DFT results

| Compound | Symmetry | Method | Result |
|---|---|---|---|
| HfNbTi₂N₄ | I4/mmm | r2SCAN | unit cell volume 166.6 Å³; number of atoms in the cell 16 |
| Mg2Fe3Si3N8 | P1 | r2SCAN | volume of the unit cell (Z = 1) 172.5 Å³ |
| gray As | R-3m | PET-OMAD-S (machine-learned potential) | cell volume (hexagonal axes) 124.3 Å³; number of atoms in the cell 6 |
| BeZn4Te5 | I-4m2 | PBE | volume of the unit cell (20 atoms) 561.3 Å³ |
| CuZnSnO₄ | Imma | r2SCAN | volume of the conventional unit cell 323.4 Å³; number of formula units Z 4 |
| InGa₂N₂As | Imm2 | r2SCAN | unit cell volume 188.1 Å³; number of formula units Z 2 |
| Co₂Rh₃PtNi₂ | Cm | PBEsol | cell volume 197.5 Å³; number of atoms in the cell 16; volume per atom 12.34 Å³ |
| InS | Fm-3m | r2SCAN | unit cell volume (8 atoms) 179.0 Å³ |
| WCoRu2 | P4/mmm | r2SCAN | unit cell volume (Z = 1) 53.16 Å³ |
| SrZn₂GeSi | Fmm2 | r2SCAN | unit cell volume (20 atoms) 391.7 Å³ |
| Fr₂RbIrF₆ | Fm3̄m | r2SCAN | cell volume 821.2 Å³; number of atoms in the cell 40 |
| Hf2ZrMoN4 | P2/m | PET-OMat-S (machine-learned potential) | unit cell volume (Z = 1) 91.31 Å³; volume per atom 11.41 Å³ |